Simulation summary

AuIn4S3 (Pmmn), (001) surface, ending in In over Au | r2SCAN+rVV10 | γ_surf 0.7 J/m²
Ca5Ta4O15 (P-3c1), (01-12) surface | r2SCAN (remark: perhaps lowered by a distortion) | γ_surf 1.0 J/m²
YAlGeO5 (Pbam), (211) surface | r2SCAN | γ_surf 1.5 J/m²
Sr8Al7 (110) surface (P2_13), Sr-terminated, with Sr (out of SrAl), Sr, Al (out of SrAl) and 2 Al beneath | r2SCAN | γ_surf 0.7 J/m²
Ca3Lu2Ge5 (010) surface (Pnma) | r2SCAN | γ_surf 0.9 J/m²
FeNi4 (231) surface (I4/m) | r2SCAN | γ_surf 2.4 J/m²
ordered Cd0.25Zn0.75S0.5Te0.5 (11-20) surface (P3m1), t_film = 6.2 Å | r2SCAN+SOC (remark: doubtful: it includes the strain energy of another functional's geometry) | γ_surf 0.3 J/m²
Sr6Nb7O21 (21-31) surface (R-3) | r2SCAN | γ_surf 1.2 J/m²
La4OsCI2 (0001) surface (P-3m1) | r2SCAN | γ_surf 0.4 J/m²
AlSI (10-2) surface (P2_1/m) | r2SCAN | γ_surf 0.0 J/m²
CuB4O7 (Cmcm), (010) surface | r2SCAN+U+rVV10 | γ_surf 0.9 J/m²
Ca3ZnO4 (R-3c), (0001) surface | r2SCAN (remark: may be polar) | γ_surf 1.0 J/m²